{"formula": "PoOCl2", "sg": "P21/m", "xc": "r²SCAN+rVV10", "calculated density [g/cm3]": 4.97, "energy relative to competing phases [meV atom⁻¹]": -40, "cohesive energy (E_coh) [eV atom⁻¹]": 3.03}